Crystal  Space group  Case  Theory  Remark  Result
V5Ge  Cmmm  (010) surface, 18.4 Å film  r²SCAN  -  density of states within about 0.2 eV of the Fermi level 0.931 states/eV per atom
alpha-ThSi2-type lanthanum digermanide(107) surface  I4_1/amd  -  r²SCAN  -  surface energy 0.65 J/m2
C12H6Li2O4 (dilithium naphthalenedicarboxylate)  P2_1/c  -  r2SCAN+rVV10  -  electrons per atom (filled shells, H 1s) 0.7; band centre from the valence band top (filled shells, H 1s) -5.78 eV; electrons per atom (filled shells, C 2p) 2.7; band centre from the valence band top (filled shells, C 2p) -4.91 eV; electrons per atom (filled shells, O 2p) 4.8; band centre from the valence band top (filled shells, O 2p) -3.36 eV
BaAu2GaGe  I-4m2  -2.25% biaxial strain in the (110) plane, other dimensions held  PBEsol  -  density of states within about 0.2 eV of the Fermi level 0.448 states/eV per atom; energy relative to the unstrained cell 12.00 meV/atom; mean in-plane stress, positive in tension -4.034 GPa
As4 Se8 Si1  F-43m  -  r2SCAN and r2SCAN+rVV10  signs depend on the cell's orientation  Pockels coefficient (r41) 1.62 pm/V
C2H10AlN  P2_1/c  -  r2SCAN+rVV10  -  electrons per atom (filled shells, N 2p) 3.7; band centre from the valence band top (filled shells, N 2p) -5.02 eV; electrons per atom (filled shells, H 1s) 0.8; band centre from the valence band top (filled shells, H 1s) -3.46 eV; electrons per atom (filled shells, Al 3p) 1.6; band centre from the valence band top (filled shells, Al 3p) -1.65 eV
Zr2In2C  R-3m  -  r²SCAN  -  formation energy -0.67 eV/atom
Sc-Pt-Ga compound ScPtGa  Pnma  gap: HSE06, wavelength: 365, period: 100, width: 30, height: 150  an index that was given by hand  with an index that was given by hand  wire-grid extinction ratio at 365 nm 28.9 dB; wire-grid transmittance at 365 nm 67 %; film's refractive index n at 365 nm 2.18; film's extinction coefficient k at 365 nm 2.96